compound, symmetry, system, theory, remark, result
low quartz (silica), -, substitutional carbon on the silicon site paired with substitutional gallium on the silicon site, HSE06, the host may rearrange around C_Si–Ga_Si(+1), (+/0) charge transition level above the VBM 0.45 eV; (+/0) charge transition level below the CBM 7.33 eV
orthorhombic Li2PdO2, "Immm, no. 71", vacant oxygen site, r2SCAN with HSE06 band edges, further charges may be stable, (0/-) charge transition level above the VBM 2.45 eV; (0/-) charge transition level below the CBM 0.75 eV